r²SCAN predicts that La₃AsS₂ (I4/mmm) has a specific surface energy of the easiest face in its most favourable termination of 0.61 J m-2 and a work function of the most stable termination of the lowest-energy surface of 1.96 eV.